Crystal, Symmetry, Functional, Remark, Result
Ca3AsPO8, R3m, PBEsol, -, cell volume (hexagonal axes) 468.1 Å³; number of atoms in the cell 39
WNb3C4, Pm-3m, LDA, -, cell volume (Z = 1) 85.37 Å³
Nb2LiKO6, R3m, SevenNet-0 (machine-learned potential), -, "cell volume (hexagonal axes, 30 atoms) 503.8 Å³"
Nb2InLuO8, Cm, HSE06, -, cell volume (Z = 2) 347.2 Å³; volume per atom 14.47 Å³
La5TiSe4, I4/m, HSE06, -, cell volume 590.1 Å³; number of formula units Z 2; volume per atom 29.50 Å³
ZrHf3Se8, C2/m, PET-OMat-S+D3(BJ) (machine-learned potential), -, cell volume 584.1 Å³; number of formula units Z 2
NiIrMnCr, Pmmm, WC, not the ground state; doubtful, cell volume 46.43 Å³; number of atoms in the cell 4
Sc2InY2N5, I4mm, PET-OMAD-S (machine-learned potential), -, cell volume (20 atoms) 255.4 Å³; volume per atom 12.77 Å³
Ga2Al2PAs3, R3m, LDA, -, cell volume (hexagonal axes) 520.0 Å³; number of atoms in the cell 24
Na2CuSb, Cmcm, HSEsol, -, cell volume (16 atoms) 385.9 Å³
Al6Cu3Co, P3m1, EAM (force field), -, cell volume 158.5 Å³; number of atoms in the cell 10
GeSiC2, R3m, PET-OMAD-S (machine-learned potential), -, cell volume (hexagonal axes) 137.9 Å³; number of formula units Z 3
TiSe, Pnma, LDA, -, cell volume 131.2 Å³; number of formula units Z 4; volume per atom 16.40 Å³
W4VS8Cl2, P3m1, r²SCAN+rVV10, -, cell volume 276.4 Å³; number of atoms in the cell 15
In5PSb4, Imm2, PBEsol, -, cell volume 651.3 Å³; number of atoms in the cell 20
VBaAsO6, P-31m, HSE06, -, cell volume 243.4 Å³; number of formula units Z 2; volume per atom 13.52 Å³